## amorphous In75Hf25 oxide
r2SCAN+rVV10 results
remark: a learned potential made the glass
density: 7.560 g cm⁻³
modulus of elasticity in tension: 107.046 GPa
cation coordination number (mean): 5.741
mean bond length: 2.141 angstrom
E_form: -2.316 eV atom⁻¹

## ML bismuth oxybromide/ruthenium aluminide (110)
r2SCAN+rVV10 with HSE06 band edges results
remark: this method failed a lab check: a barrier's change between two contacts, against spectra
Schottky barrier to the valence band: 3.52 eV

## C₁₆H₁₄N₄OS (#2)
HSE results
theoretical bandgap energy: 3.85 eV

## Be1 Cd3 Se2 Te2 (#25), on the lattice of BeMg3Se2Te2
HSE results
remark: without LO-TO splitting
highest-frequency Γ mode without LO–TO splitting: 464 cm⁻¹

## delafossite CuInO2 (R-3m), P substituting for O, 1 in 14
GGA-PBEsol results
substitutional energy: 4.49 eV

## Mg1 Ni1 Zn1 (#107)
r²SCAN results
electronic DOS at the Fermi energy: 0.44 per eV per atom

## Ag1 Cu2 S4 Sb1 (#121), hydrogen at an interstitial site (Hᵢ), in the growth that favours it most
r2SCAN with HSE06 band edges results
remark: further charges may be stable
formation energy (charge +1, Fermi level at VBM): 0.83 eV
formation energy (charge 0, Fermi level at VBM): 1.41 eV
formation energy (charge -1, Fermi level at VBM): 1.89 eV

## Pt5 Si1 Ti1 (#123)
r²SCAN results
11 component of the elastic stiffness tensor in Voigt notation: 357 GPa
12 component of the elastic stiffness tensor in Voigt notation: 209 GPa
13 component of the elastic stiffness tensor in Voigt notation: 174 GPa
33 component of the elastic stiffness tensor in Voigt notation: 385 GPa
44 component of the elastic stiffness tensor in Voigt notation: 103 GPa
66 component of the elastic stiffness tensor in Voigt notation: 144 GPa

## In1 Li2 Na1 P2 (#164)
GGA-PBEsol results
hole effective mass (harmonic mean over directions): 0.731 m_e

## Ba2 Fe2 N3 Na1 (#15)
r2SCAN shifted to the HSE06 gap results
theoretical absorption onset energy minus bandgap: 0.06 eV
direct optical absorption onset E_onset at 10 μm⁻¹: 1.77 eV
α_dir(589 nm): 14 per μm
ideal solar conversion efficiency of a 0.5 micron thick PV cell without phonon-assisted absorption: 29.3 %

## Fe1 In2 O6 Sn1 (#1)
r2SCAN+U results
compression modulus: 170 GPa

## As1 Au4 Cd10(01-12) surface (#166)
r²SCAN results
γ_surf: 0.61 J m-2

## Ge1 Te4 Zn2 (#121)
HSE results
E_f: -0.37 eV atom⁻¹

## Ir1 O7 Y3 (#63)
r²SCAN results
shortest Ir–O bond length: 1.96 angstrom
shortest Y–O bond length: 2.20 angstrom

## Pb1 Te2 (#205), neutral tellurium vacancy (VTe), 24-atom cell
HSE results
theoretical widest DOS gap near the Fermi level EF: 0.707 eV
theoretical ε(lowest unoccupied) − ε(highest occupied): 0.707 eV

## K2 O6 Pm1 Pu1 (#225)
r²SCAN results
shortest Pu–O bond length: 2.00 angstrom
shortest Pm–O bond length: 2.32 angstrom
shortest K–O bond length: 3.06 angstrom

## Ba2 Cu1 I2 O2 (#139)
r2SCAN+rVV10 results
formation energy relative to the convex hull: 54 meV/atom
cohesion energy: 4.42 eV atom⁻¹
density: 5.88 g cm⁻³
formation enthalpy with spin-orbit coupling: -1.958 eV atom⁻¹

## film of rhombohedral yttrium oxyfluoride (0001) on hexagonal zinc oxide (0001)A
r2SCAN+rVV10 with HSE06 band edges results
valence band discontinuity ΔEv (positive if higher in YOF): -0.10 eV
conduction band discontinuity ΔEc (positive if higher in YOF): 4.04 eV

## VCrAl (P3m1)
r²SCAN results
electronic DOS at the Fermi energy: 0.41 per eV per atom

## Ag2 Cd1 Ge1 S4 (#33), mobile electrons
HSE06+SOC results
thermopower S with 1e+18 carriers/cm³ at 600 K: -374 μV/K
thermopower S with 1e+19 carriers/cm³ at 600 K: -187 μV/K
thermopower S with 1e+20 carriers/cm³ at 600 K: -60 μV/K

## Mg16 Sr2 Zn1 (#160)
r²SCAN results
zinc 3d occupation number per atom: 10
EF-referenced center of mass of the occupied Zn 3d partial DOS: -7.14 eV

## Hf1 S2 Se4 Ta2 (#6)
r2SCAN+rVV10 results
E_f: -1.15 eV atom⁻¹

## Br1 Cl3 Na1 (#1)
r2SCAN+rVV10 results
density of states effective mass for electrons: 7.7 m_e
effective density of states for electrons at T = 300 K: 5.4e+20 cm^-3
energy of the next conduction band above the lowest one: 0.15 eV
effective hole mass: 2.6 m_e
hole DOS effective mass: 7.2 m_e
valence-band effective DOS at 300 K: 4.9e+20 cm^-3

## Ag1 Al1 S1 Te1 (#9)
HSEsol results
remark: without LO-TO splitting
highest-frequency Γ mode without LO–TO splitting: 432 cm⁻¹

## Nb2 Ti1 Zn6 (#191)
r²SCAN results
compression modulus: 137 GPa

## Ba4Cr2NbS9 (P321)
r²SCAN results
shortest Cr–S bond length: 2.37 angstrom
shortest Nb–S bond length: 2.46 angstrom
shortest Ba–S bond length: 3.08 angstrom

## La3 Ni1 Zn2 (#62)
r²SCAN results
electronic DOS at the Fermi energy: 0.81 per eV per atom

## Sr5As2OSe (Cmc21)
r2SCAN+rVV10 results
remark: without LO-TO splitting
highest-frequency Γ mode without LO–TO splitting: 404 cm⁻¹

## C₁₄H₁₂BrNO₄ (#5)
r2SCAN+rVV10 results
avg. Bader vol. (C): 9.8 Å³
avg. Bader vol. (H): 5.4 Å³
avg. Bader vol. (O): 16.3 Å³
avg. Bader vol. (N): 12.1 Å³
avg. Bader vol. (Br): 38.9 Å³

## C₇H₈N₄Te (#4)
rVV10 results
electron effective mass: 4.66 m_e

## indium(101)–zircon-structured hafnium silicate (100) interface
r2SCAN+rVV10 results
metal–substrate distance: 2.31 angstrom

## Pa8ZrS17 (C2/m)
r²SCAN results
theoretical band gap including spin-orbit coupling: 0.00 eV